compound	space group	case	functional	wavenumber below which modes carry 50% of the heat in a polycrystal with 100 nm grains [cm-1]	wavenumber below which modes carry 90% of the heat in a polycrystal with 100 nm grains [cm-1]
Mg3Al2Se6	No. 146	600 K	r2SCAN+rVV10	43	120